With r2SCAN+U+rVV10, we obtain for monoclinic Na$_3$Mn$_2$AuO$_6$ (C2/m) a volume of the conventional unit cell of 279.8 Å³ and a number of formula units Z of 2.
With OFR2, we obtain for La3AlS6 (R3) a volume of the conventional unit cell (hexagonal axes, 30 atoms) of 744.9 Å³ and a volume per atom of 24.83 Å³.
Calculations on tetragonal NbRuCoAl (P4mm) with PET-OMat-S (machine-learned potential) yield a volume of the conventional unit cell (4 atoms) of 56.50 Å³.
With DFT-LDA, we obtain for orthorhombic Ti$_2$NbVO$_8$ (Pmmm) a volume of the conventional unit cell of 124.2 Å³ and a number of atoms in the cell of 12.
Calculations on rhombohedral ZnCN$_2$ (R-3m) with rVV10 yield a volume of the conventional unit cell (hexagonal axes, 12 atoms) of 132.2 Å³.
Calculations on cubic perovskite TlMnCl$_3$ (Pm-3m) with r2SCAN+U+rVV10 yield a volume of the conventional unit cell of 124.2 Å³ and a number of atoms in the cell of 5.
With DFT (PBE), we obtain for hexagonal Mg$_7$Zn (P-6m2) a volume of the conventional unit cell of 173.3 Å³, a number of atoms in the cell of 8 and a volume per atom of 21.67 Å³.
Calculations on triclinic ZnCd$_2$S$_2$Se (P1) with DFT (PBEsol) yield a volume of the conventional unit cell of 252.2 Å³, a number of atoms in the cell of 12 and a volume per atom of 21.01 Å³.
Calculations on monoclinic Sr$_3$Cd$_2$SnGe (C2/c) with r2SCAN meta-GGA yield a volume of the conventional unit cell (Z = 4) of 899.6 Å³.
Calculations on orthorhombic La$_4$Zn$_4$Si$_3$Ge (Imm2) with PET-OMAD-S (machine-learned potential) yield a volume of the conventional unit cell (24 atoms) of 523.1 Å³ and a volume per atom of 21.80 Å³.
With r2SCAN+SOC, we obtain for monoclinic Nb$_2$RuMo (C2/m) a volume of the conventional unit cell of 129.4 Å³, a number of formula units Z of 2 and a volume per atom of 16.17 Å³.
Calculations on monoclinic TiAg (C2/m) with DFT (PBE) yield a volume of the conventional unit cell of 138.0 Å³ and a number of atoms in the cell of 8.